Compound	Space group	Method	Result
In₄SbSe₃	I4/mmm	r²SCAN+rVV10	free-carrier plasma frequency 5.35 eV; r.m.s. Fermi speed 9.15 ×10⁵ m/s; ρ_0λ product 16.4 ×10⁻¹⁶ Ω m²; minimum plasma frequency 5.09 eV; largest principal value of ω_p 5.47 eV; ρλ product along the best axis 15.3 ×10⁻¹⁶ Ω m²
Sc-Zn-Ga compound Sc₃ZnGa₃	C2/m	r²SCAN	free-carrier plasma frequency 2.56 eV; r.m.s. Fermi speed 3.21 ×10⁵ m/s; ρ_0λ product 25.7 ×10⁻¹⁶ Ω m²; minimum plasma frequency 2.18 eV; largest principal value of ω_p 2.75 eV; ρλ product along the best axis 22.7 ×10⁻¹⁶ Ω m²
Y3Ag5Zn6	Immm	r²SCAN	free-carrier plasma frequency 4.08 eV; r.m.s. Fermi speed 5.34 ×10⁵ m/s; ρ_0λ product 16.8 ×10⁻¹⁶ Ω m²; minimum plasma frequency 3.24 eV; largest principal value of ω_p 4.89 eV; ρλ product along the best axis 12.0 ×10⁻¹⁶ Ω m²
hafnium copper silicide (HfCuSi)	I4/mmm	r²SCAN	free-carrier plasma frequency 4.40 eV; r.m.s. Fermi speed 6.33 ×10⁵ m/s; ρ_0λ product 16.6 ×10⁻¹⁶ Ω m²; minimum plasma frequency 4.17 eV; largest principal value of ω_p 4.51 eV; ρλ product along the best axis 15.7 ×10⁻¹⁶ Ω m²
Sr-Ca-Ga compound SrCa₂Ga₃	Cmmm	r²SCAN	free-carrier plasma frequency 5.69 eV; r.m.s. Fermi speed 8.32 ×10⁵ m/s; ρ_0λ product 13.0 ×10⁻¹⁶ Ω m²; minimum plasma frequency 5.48 eV; largest principal value of ω_p 5.89 eV; ρλ product along the best axis 12.5 ×10⁻¹⁶ Ω m²
La2Ir4AlSi3	P-4m2	r²SCAN	free-carrier plasma frequency 3.87 eV; r.m.s. Fermi speed 4.05 ×10⁵ m/s; ρ_0λ product 14.4 ×10⁻¹⁶ Ω m²; minimum plasma frequency 2.78 eV; largest principal value of ω_p 4.31 eV; ρλ product along the best axis 11.9 ×10⁻¹⁶ Ω m²
Ca-Ir-Ga compound CaIrGa₄	Pmma	r²SCAN	free-carrier plasma frequency 3.73 eV; r.m.s. Fermi speed 6.72 ×10⁵ m/s; ρ_0λ product 25.4 ×10⁻¹⁶ Ω m²; minimum plasma frequency 3.15 eV; largest principal value of ω_p 4.57 eV; ρλ product along the best axis 17.6 ×10⁻¹⁶ Ω m²
Ti2Ge	P4/nmm	r²SCAN	free-carrier plasma frequency 2.44 eV; r.m.s. Fermi speed 2.37 ×10⁵ m/s; ρ_0λ product 21.6 ×10⁻¹⁶ Ω m²; minimum plasma frequency 2.06 eV; largest principal value of ω_p 2.61 eV; ρλ product along the best axis 19.5 ×10⁻¹⁶ Ω m²
lanthanum palladium tin phosphide (La₂Pd₂SnP)	P6̄m2	r²SCAN	free-carrier plasma frequency 3.05 eV; r.m.s. Fermi speed 4.29 ×10⁵ m/s; ρ_0λ product 29.6 ×10⁻¹⁶ Ω m²; minimum plasma frequency 1.19 eV; largest principal value of ω_p 3.64 eV; ρλ product along the best axis 23.8 ×10⁻¹⁶ Ω m²
orthorhombic AlDyPd	-	r²SCAN	free-carrier plasma frequency 3.56 eV; r.m.s. Fermi speed 4.77 ×10⁵ m/s; ρ_0λ product 20.0 ×10⁻¹⁶ Ω m²; minimum plasma frequency 2.82 eV; largest principal value of ω_p 4.07 eV; ρλ product along the best axis 16.3 ×10⁻¹⁶ Ω m²
Y4Mg3	P6/mmm	r²SCAN	free-carrier plasma frequency 3.62 eV; r.m.s. Fermi speed 3.08 ×10⁵ m/s; ρ_0λ product 12.5 ×10⁻¹⁶ Ω m²; minimum plasma frequency 2.92 eV; largest principal value of ω_p 3.92 eV; ρλ product along the best axis 11.3 ×10⁻¹⁶ Ω m²
hafnium zirconium carbide (HfZrC₂)	R3̄m	r²SCAN	free-carrier plasma frequency 3.52 eV; r.m.s. Fermi speed 7.06 ×10⁵ m/s; ρ_0λ product 29.7 ×10⁻¹⁶ Ω m²; minimum plasma frequency 3.52 eV; largest principal value of ω_p 3.53 eV; ρλ product along the best axis 29.5 ×10⁻¹⁶ Ω m²
SrCo2Ga	R-3m	r²SCAN	free-carrier plasma frequency 4.42 eV; r.m.s. Fermi speed 6.61 ×10⁵ m/s; ρ_0λ product 18.3 ×10⁻¹⁶ Ω m²; minimum plasma frequency 0.72 eV; largest principal value of ω_p 5.39 eV; ρλ product along the best axis 12.4 ×10⁻¹⁶ Ω m²
La-Pd-Pt-Al compound La₂PdPt₄Al₃	P4̄m2	r²SCAN	free-carrier plasma frequency 3.59 eV; r.m.s. Fermi speed 4.96 ×10⁵ m/s; ρ_0λ product 20.1 ×10⁻¹⁶ Ω m²; minimum plasma frequency 2.98 eV; largest principal value of ω_p 3.85 eV; ρλ product along the best axis 16.9 ×10⁻¹⁶ Ω m²
MgTaCoIr	F-43m	r²SCAN	free-carrier plasma frequency 2.95 eV; r.m.s. Fermi speed 3.86 ×10⁵ m/s; ρ_0λ product 23.4 ×10⁻¹⁶ Ω m²
Zr-Al compound Zr₂Al	I4/mcm	r²SCAN	free-carrier plasma frequency 3.75 eV; r.m.s. Fermi speed 3.52 ×10⁵ m/s; ρ_0λ product 13.1 ×10⁻¹⁶ Ω m²; minimum plasma frequency 3.37 eV; largest principal value of ω_p 4.41 eV; ρλ product along the best axis 9.80 ×10⁻¹⁶ Ω m²
double perovskite CaO₆ReSr₂	-	r²SCAN	free-carrier plasma frequency 0.35 eV; r.m.s. Fermi speed 0.87 ×10⁵ m/s; ρ_0λ product 411 ×10⁻¹⁶ Ω m²; minimum plasma frequency 0.27 eV; largest principal value of ω_p 0.39 eV; ρλ product along the best axis 323 ×10⁻¹⁶ Ω m²
ZrPdGa	Pnma	r²SCAN	free-carrier plasma frequency 2.88 eV; r.m.s. Fermi speed 3.81 ×10⁵ m/s; ρ_0λ product 24.0 ×10⁻¹⁶ Ω m²; minimum plasma frequency 1.42 eV; largest principal value of ω_p 4.54 eV; ρλ product along the best axis 9.99 ×10⁻¹⁶ Ω m²
Zr-Mn compound Zr₅Mn	C2/m	r²SCAN	free-carrier plasma frequency 3.74 eV; r.m.s. Fermi speed 2.97 ×10⁵ m/s; ρ_0λ product 11.2 ×10⁻¹⁶ Ω m²; minimum plasma frequency 3.17 eV; largest principal value of ω_p 4.42 eV; ρλ product along the best axis 8.44 ×10⁻¹⁶ Ω m²
barium zinc aluminum germanide (Ba₂ZnAl₄Ge₃)	P4̄m2	r²SCAN	free-carrier plasma frequency 4.50 eV; r.m.s. Fermi speed 8.48 ×10⁵ m/s; ρ_0λ product 21.9 ×10⁻¹⁶ Ω m²; minimum plasma frequency 1.39 eV; largest principal value of ω_p 5.42 eV; ρλ product along the best axis 15.4 ×10⁻¹⁶ Ω m²
Sc4C2BiSb	P-6m2	r²SCAN	free-carrier plasma frequency 4.33 eV; r.m.s. Fermi speed 7.06 ×10⁵ m/s; ρ_0λ product 22.4 ×10⁻¹⁶ Ω m²; minimum plasma frequency 0.80 eV; largest principal value of ω_p 5.27 eV; ρλ product along the best axis 15.4 ×10⁻¹⁶ Ω m²
calcium palladium aluminum silicide (Ca₂Pd₃AlSi₄)	P4̄m2	r²SCAN	free-carrier plasma frequency 5.10 eV; r.m.s. Fermi speed 7.09 ×10⁵ m/s; ρ_0λ product 13.9 ×10⁻¹⁶ Ω m²; minimum plasma frequency 3.82 eV; largest principal value of ω_p 5.63 eV; ρλ product along the best axis 11.7 ×10⁻¹⁶ Ω m²
Zr3Mn2Ga	P4/mmm	r²SCAN	free-carrier plasma frequency 2.48 eV; r.m.s. Fermi speed 2.69 ×10⁵ m/s; ρ_0λ product 24.3 ×10⁻¹⁶ Ω m²; minimum plasma frequency 1.82 eV; largest principal value of ω_p 2.74 eV; ρλ product along the best axis 20.1 ×10⁻¹⁶ Ω m²
Sr-Ca-Pd-Cu compound SrCaPdCu	Amm2	r²SCAN	free-carrier plasma frequency 4.02 eV; r.m.s. Fermi speed 6.05 ×10⁵ m/s; ρ_0λ product 20.1 ×10⁻¹⁶ Ω m²; minimum plasma frequency 3.28 eV; largest principal value of ω_p 4.78 eV; ρλ product along the best axis 15.4 ×10⁻¹⁶ Ω m²